Simulation summary

With r2SCAN meta-GGA, we obtain for V3W2 in C2/m a DOS(EF) (with SOC) of 1.07 per eV per atom and a cohesive energy including spin-orbit coupling of 5.87 eV per atom.

With r2SCAN meta-GGA, we obtain for BPrPt3 in P4mm, #99 a L* of 81, a CIELAB a* of 4, a b* of 3 and a chroma (C*ab) of 4.

Calculations on Hf2La2O5Te2 in I4/mmm, #139 (300 K) with r²SCAN+rVV10 yield a median MFP of heat-carrying phonons of 45 nm, a median velocity of the phonons responsible for heat conduction of 2.2 km/s and a median relaxation time τ of the heat carriers of 19 ps.

Calculations on MnNi5 in Cmmm with r2SCAN meta-GGA yield a calculated density of 8.80 g cm⁻³, an energy above the convex hull of competing phases of 7 meV atom⁻¹, a cohesive energy Ec of 4.54 eV per atom and an electronic DOS g(EF) of 0.63 per eV per atom.

Calculations on a Mo-for-Zr substitution (13-fold site) in Co2Si4Zr3 in C2/m, #12 (substitution level 1/9) with DFT (PBEsol) yield a substitutional energy of 1.52 eV.

Calculations on La2MgO6Si in R-3, #148 with TM yield a computed band gap Eg of 3.81 eV.

With HSE06 hybrid DFT, we obtain for the O 1s core level of CeHf3O8 in P1 a binding energy EB (E_VBM = 0) of 526.39 eV.

Calculations on Tl3Sc3HfTe8 in R-3m with r²SCAN+rVV10 yield a heat of formation of -1.05 eV per atom.

Calculations on CeLi2MnS4 in Imma, #74 with r2SCAN meta-GGA yield a computed lowest direct bandgap of 0.28 eV.

With r2SCAN meta-GGA, we obtain for NO2Ti2 in C2/m, #12 a net magnetization of 0.00 Bohr magnetons per atom.

Calculations on a pair made of an In-for-Ga substitution and the N vacancy in wurtzite gallium nitride with HSE06 hybrid DFT yield a triple donor level (+2/+3) above Ev of 0.04 eV, a triple donor level (+2/+3) below Ec of 3.16 eV, a double donor level (+1/+2) above Ev of 0.07 eV, a double donor level (+1/+2) below Ec of 3.13 eV, a donor level (0/+1) above Ev of 3.04 eV and a donor ionization energy (0/+1) of 0.16 eV.

Calculations on AsMgO6V in P-31c, #163 with r2SCAN meta-GGA yield an in-plane (ab) electron effective mass of 0.85 m0 and a c-axis electron effective mass of 15 m0.